Calculated properties

Ta12NiRh3 [Fm-3] | PET-OMat-S (machine-learned potential) | B0 202 GPa
CuO2 [P2_1/c, #14] | r²SCAN+U+rVV10 | B0 128 GPa
SnGa2InO6 [Pnnm, #58] | r²SCAN | B0 184 GPa
Al7Zn2 [P-31m, #162] | r²SCAN | B0 91 GPa
1T-PdS2 | r²SCAN | B0 31 GPa
TaNb4Ni4P4 [I4/m] | r²SCAN | B0 231 GPa
Ni7Co4Fe [P-1, #2] | r²SCAN | B0 215 GPa
Sc3P2 [Pnma, #62] | r²SCAN | B0 99 GPa